{"formula": "Nb2W", "sg": "I4/mmm", "xc": "TM", "volume of the unit cell (Z = 2) [Å³]": 102.4, "volume per atom [Å³]": 17.07}
{"formula": "WIr3", "sg": "Pmmn", "xc": "r²SCAN", "volume of the unit cell [Å³]": 115.8, "number of formula units Z": 2, "volume per atom [Å³]": 14.48}
{"formula": "AgInO2", "sg": "P4/mmm", "xc": "PBE", "remark": "doubtful", "volume of the unit cell [Å³]": 96.65, "number of atoms in the cell": 4}
{"formula": "Ca2SeS", "sg": "R-3m", "xc": "r2SCAN+rVV10", "volume of the unit cell (hexagonal axes, 12 atoms) [Å³]": 291.2}
{"formula": "Li2MoO4", "sg": "R-3", "xc": "HSEsol", "volume of the unit cell (hexagonal axes, Z = 18) [Å³]": 1661}
{"formula": "MgHfNi4", "sg": "F-43m", "xc": "MACE-MPA-0 (machine-learned potential)", "volume of the unit cell (24 atoms) [Å³]": 319.7}
{"formula": "Zr4C2SbS", "sg": "P-6m2", "xc": "r2SCAN-L", "volume of the unit cell [Å³]": 134.3, "number of atoms in the cell": 8, "volume per atom [Å³]": 16.79}
{"formula": "Mo3ReS8", "sg": "Imm2", "xc": "r2SCAN+D3(BJ)", "volume of the unit cell (Z = 2) [Å³]": 427.6}
{"formula": "zinc-blende InP", "sg": "F-43m", "xc": "PBEsol", "volume of the unit cell [Å³]": 202.7, "number of atoms in the cell": 8}
{"formula": "KZrO3", "sg": "C2/m", "xc": "SevenNet-0 (machine-learned potential)", "volume of the unit cell (Z = 4) [Å³]": 299.4, "volume per atom [Å³]": 14.97}
{"formula": "Sc3Bi2Se", "sg": "Fddd", "xc": "r²SCAN", "volume of the unit cell (Z = 16) [Å³]": 2381}
{"formula": "Ti3C2F", "sg": "P-4m2", "xc": "r²SCAN", "volume of the unit cell (Z = 1) [Å³]": 69.28}
{"formula": "lanthanum oxytelluride", "sg": "I4/mmm", "xc": "optB86b-vdW", "volume of the unit cell [Å³]": 219.8, "number of formula units Z": 2}
{"formula": "GaAlTe3", "sg": "R3c", "xc": "LDA", "volume of the unit cell (hexagonal axes) [Å³]": 786.6, "number of formula units Z": 6}
{"formula": "MgBeGe2As2P2", "sg": "C2", "xc": "PET-OMAD-S (machine-learned potential)", "volume of the unit cell [Å³]": 331.4, "number of atoms in the cell": 16}
{"formula": "iron thiochromite", "sg": "Fd-3m", "xc": "optB86b-vdW", "remark": "not the ground state", "volume of the unit cell [Å³]": 963.2, "number of atoms in the cell": 56}